{"compound": "monoclinic NbTe2", "space_group": "C2/m", "system": "species: O2", "method": "vdW-DF-cx", "energy released on O₂ uptake [eV per molecule]": 6.87, "O₂ mass uptake (step 1) [%]": 3.1}